Calculated properties

We ran r²SCAN+rVV10 on ordered Sn<sub>2</sub>Se<sub>0.5</sub>S<sub>2.5</sub> (#12) and found that its mean on-site force constant Φ<sub>ii</sub> of Sn is 107 N/m, its mean on-site force constant Φ<sub>ii</sub> of Se is 78 N/m and its mean on-site force constant Φ<sub>ii</sub> of S is 81 N/m.

We ran GW (G₀W₀@r²SCAN) on AlBeP<sub>3</sub>Si (#9) and found that its calculated band gap E<sub>g</sub> is 2.41 eV.

When Ga<sub>2</sub>NiY (#65) is calculated with DFT (r2SCAN), the C<sub>abs</sub>/V of a small sphere in water (400–700 nm) is 23 μm²/μm³ and the C<sub>abs</sub>/V of a small sphere in water (700–1350 nm) is 6.2 μm²/μm³.

We ran DFT (r2SCAN) on Ba<sub>2</sub>GaMg<sub>2</sub> (#15) and found that its V/N is 34.4 A^3/atom.